{"formula": "intermetallic Sc2OsGa", "sg": "P4/mmm", "xc": "DFT-r2SCAN", "cell volume V [Å³]": 70.28, "number of formula units Z": 1}
{"formula": "CoMnFeS4 (cobalt manganese iron sulfide)", "sg": "P4122", "xc": "DFT-r2SCAN", "cell volume V [Å³]": 478.2, "number of atoms in the cell": 28}
{"formula": "intermetallic Nb2Cr3", "sg": "I4/mmm", "xc": "DFT-r2SCAN", "cell volume V [Å³]": 139.9, "number of formula units Z": 2}
{"formula": "FePt4", "sg": "I4/m", "xc": "DFT-r2SCAN", "cell volume V (10 atoms) [Å³]": 148.4}
{"formula": "As3 Sb1 Si2 Zn2", "sg": "C2", "xc": "DFT-r2SCAN", "cell volume V [Å³]": 365.2, "number of formula units Z": 2}
{"formula": "intermetallic In2NiAg2Cu7", "sg": "Pmm2", "xc": "DFT (LDA)", "cell volume V (12 atoms) [Å³]": 158.1}
{"formula": "zinc blende InBi", "xc": "DFT (LDA)", "cell volume V (8 atoms) [Å³]": 297.4, "volume per atom [Å³]": 37.18}
{"formula": "intermetallic MgAgPdZn", "sg": "Pmmm", "xc": "DFT-PBEsol", "cell volume V (4 atoms) [Å³]": 61.32, "volume per atom [Å³]": 15.33}